{"compound": "AlSr3As3", "space_group": "No. 62", "method": "r2SCAN+rVV10", "cell volume [Å³]": 782.6, "number of formula units Z": 4}
{"compound": "galena (PbS)", "space_group": "No. 225", "method": "r2SCAN+rVV10", "cell volume [Å³]": 209.8, "number of formula units Z": 4}
{"compound": "Ta2MgO6", "space_group": "No. 136", "method": "rMS-RPBEl", "cell volume (Z = 2) [Å³]": 210.7}
{"compound": "K2Na2STe", "space_group": "P4mm", "method": "DFT-PBEsol", "cell volume [Å³]": 178.4, "number of atoms in the cell": 6}
{"compound": "InPtRhZr", "space_group": "No. 119", "method": "DFT-PBEsol", "cell volume (Z = 2) [Å³]": 135.4, "volume per atom [Å³]": 16.92}
{"compound": "Ga4Mg4La5", "space_group": "No. 87", "method": "DFT-r2SCAN", "cell volume (Z = 2) [Å³]": 693.2, "volume per atom [Å³]": 26.66}
{"compound": "SbAs3Se6", "space_group": "P21/m", "method": "r2SCAN+rVV10", "cell volume (Z = 2) [Å³]": 513.2}
{"compound": "Ca2Ni", "space_group": "Pnma", "method": "DFT-r2SCAN", "cell volume [Å³]": 348.4, "number of formula units Z": 4}